{"compound": "bixbyite In2O3", "measured": "electronic permittivity = 4.5", "method": "r2SCANh", "electronic permittivity": 4.06}
{"compound": "monoclinic Ca3Ag2F8", "space_group": "P2/m", "method": "HSE06", "electronic permittivity": 2.05, "refractive index": 1.43, "birefringence": 0.024, "reflectance below the gap": 0.031, "electronic polarisability [Å³ per formula unit]": 14.5}
{"compound": "monoclinic SrZrV2O8", "space_group": "C2/m", "method": "r2SCAN", "electronic permittivity": 3.67, "ionic permittivity": 11.9, "refractive index": 1.91, "birefringence": 0.108, "reflectance below the gap": 0.098, "electronic polarisability [Å³ per formula unit]": 20.8}
{"compound": "orthorhombic Cd4Te3S", "space_group": "Pmn2_1", "method": "r2SCAN and r2SCAN+rVV10", "electronic permittivity": 6.90, "ionic permittivity": 3.19, "refractive index": 2.63, "birefringence": 0.026, "reflectance below the gap": 0.201, "electronic polarisability [Å³ per formula unit]": 40.5}
{"compound": "monoclinic Li2In2GeS6", "space_group": "Cc", "method": "HSE06", "electronic permittivity": 4.65, "refractive index": 2.16, "birefringence": 0.138, "reflectance below the gap": 0.134, "electronic polarisability [Å³ per formula unit]": 33.1}
{"compound": "CaAlAsO", "space_group": "P63mc", "method": "r2SCAN", "electronic permittivity": 5.79, "ionic permittivity": 5.76, "refractive index": 2.41, "birefringence": 0.378, "reflectance below the gap": 0.170, "electronic polarisability [Å³ per formula unit]": 10.9}
{"compound": "pseudowollastonite-type BaGeO3", "measured": "BaGeO3 (hexagonal): refractive index = 1.726 (at 589 nm, greatest principal value)", "method": "HSE06", "electronic permittivity": 2.80, "refractive index": 1.67, "birefringence": 0.060, "reflectance below the gap": 0.063, "electronic polarisability [Å³ per formula unit]": 8.18}
{"compound": "K2Co(CO3)2·4H2O", "space_group": "P21/c", "method": "r2SCAN+U+rVV10 and HSE06", "electronic permittivity": 2.34, "ionic permittivity": 3.27, "refractive index": 1.53, "birefringence": 0.069, "reflectance below the gap": 0.044, "electronic polarisability [Å³ per formula unit]": 16.8}